| Compound | Symmetry | Theory | Result |
|---|---|---|---|
| Ag3AuTeSe | Cm | rVV10 | cell volume 317.2 Å³; number of formula units Z 2 |
| Fe2MnNi4Pt4 | Immm, No. 71 | SevenNet-0 (machine-learned potential) | cell volume 291.4 Å³; number of atoms in the cell 22; volume per atom 13.25 Å³ |